DFT results

AuGa2AlAs4 (space group I-42m) by GGA-PBEsol -> lowest zone-centre optic mode frequency (negative when imaginary) 50.54 1/cm
Sc3Ag2Zn (space group P4/mmm) by r²SCAN -> interband ε2 at 3 eV 8.5, interband ε2 at 5 eV 7.3
Sr2Bi2O7 (space group Imma), ε_biax = -1% in the (010) plane by HSE -> lowest zone-centre optic mode frequency (negative when imaginary) 55.35 1/cm
CmAs (space group Fm-3m) by r²SCAN+rVV10 -> unscreened plasma energy of the conduction electrons 2.09 eV, energy of the lowest-lying plasmon 12.36 eV, solar absorptivity of the opaque material 63 %, visible transmittance T_vis at a film thickness of 10 nm 40 %, average imaginary part of the interband relative permittivity (800–2500 nm) 11
Zr2MoGe6 (space group C222) by r²SCAN -> stiffness matrix element C11 259 GPa, stiffness matrix element C12 65.5 GPa, stiffness matrix element C13 54.9 GPa, stiffness matrix element C22 246 GPa, stiffness matrix element C23 64.9 GPa, stiffness matrix element C33 349 GPa
Tl3OsBr7 (space group P1) by r²SCAN+rVV10 -> V/N 30 A^3/atom
Al(111)/Cu2SiS3(010) by r²SCAN+rVV10 -> minimum distance across the interface d_min 2.39 Å, interface dipole -0.893 eV
La8Sn3Sb3 (space group C2) by r²SCAN+rVV10 -> G-modulus 28.2 GPa, E 71.8 GPa, transverse contraction ratio 0.27, theoretical density 6.59 g cm⁻³, bulk modulus B 52.7 GPa, universal anisotropy index (5G_V/GR + KV/KR − 6) 0.21
Li2NiSn3O8 (space group R-3m) by HSE -> calculated direct gap Eg^dir 3.54 eV, calculated Eg^SOC 3.54 eV
GeS2 (space group Cmc21) by r²SCAN -> electronic contribution to the dielectric constant from r2SCAN 5.36
Na5BaHg2 (space group Immm) by r²SCAN -> theoretical density 4.01 g cm⁻³, energy above the convex hull of competing phases 8 meV/atom, cohesive energy 1.26 eV/atom, density of states at the Fermi level 0.46 per eV per atom
Tb3Ni6Al2 (space group Im-3m) by r²SCAN -> average partial charge on terbium by Bader partitioning 1.28 e, average partial charge on nickel by Bader partitioning -1.01 e, average partial charge on aluminum by Bader partitioning 1.14 e
Sb_Si substitutional impurity at the IrSi(001)∥Si(111) interface, at a coverage of 0.65 × 10¹⁴ atoms cm⁻² by r²SCAN (remark: an idealized interface; this method failed its lab check) -> dopant-induced shift of the electron Schottky barrier -0.24 eV
HgBeTe2 (space group I-42d), (103) facet by r²SCAN -> surface energy per unit area 0.4 J/m2
GdCuAl3 (space group I4mm), (112) facet by r²SCAN -> surface energy per unit area 1.4 J/m2
Ca3Mg2Au3 (space group P63/mcm), neutral Mg on the Ca site, 32 atoms per supercell by r²SCAN-L -> DOS within ~0.4 eV of EF 0.526 states/eV per atom
dolomite CaMgC2O6, +1.5% strain applied along the [0001] axis by r²SCAN -> lowest zone-centre optic mode frequency (negative when imaginary) 150.4 1/cm, isotropic average of the lattice thermal conductivity tensor at 300 K 7.410 W/m·K, lattice contribution to the thermal conductivity normal to the c axis at 300 K 7.861 W/m·K, phonon thermal conductivity along the c-axis at 300 K 6.509 W/m·K, directionally averaged lattice thermal conductivity at 300 K without isotope scattering 7.460 W/m·K [experiment: unstrained CaMgC2O6 (dolomite, R-3): thermal conductivity 5.52 W/(m K) (298 K), thermal conductivity 4.7 W/(m K) (single crystal, in the basal plane, 298 K), thermal conductivity 4.3 W/(m K) (single crystal, along c, 298 K)]
MgNbCo2, (110)-cut slab, around 11 angstroms thick, outermost magnesium swapped out for gallium by GGA-PBEsol -> average nearest-neighbor distance ⟨dNN⟩ 2.481 Å, thickness between the outermost atoms 8.537 Å, separation between a replacement atom and the closest atom in the rest of the thin film 2.560 Å
YPdScSe3 (space group Cmcm) by r²SCAN -> electron effective mass 0.66 m0
PdGeO4 (space group C2/m) by r²SCAN+rVV10 -> highest phonon frequency ω_max 678 1/cm, highest zone-center longitudinal optical phonon frequency 678 1/cm, average phonon wavenumber 432 1/cm, first-moment Debye temperature 829 K, widest phononic band gap 16 1/cm, zero-point vibrational energy 80.4 meV/atom
HfTa2AlC2 (space group P63/mmc) by r²SCAN -> DOS(EF) (with SOC) 0.24 per eV per atom, cohesive energy including spin-orbit coupling 7.41 eV/atom
magnesium cyanamide (MgCN2) (space group P63/mmc), at a temperature of 600 K by r²SCAN -> cubic anharmonicity of the forces at classical thermal amplitudes as a percentage of the harmonic term 21
Ti4S3O3 (space group C2) by PBEsol+DMFT -> largest persistent d-electron local moment in the paramagnet 0.301 Bohr magnetons, highest instantaneous on-site magnetic moment of the d electrons 1.447 Bohr magnetons, quasiparticle mass renormalisation 1.424
K3GaP2O8 (space group C2/m) by GGA-PBEsol -> lowest zone-centre optic mode frequency (negative when imaginary) 66.66 1/cm, mean clamped-ion dielectric constant 2.842, long-wavelength refractive index n∞ averaged over polarisation directions 1.686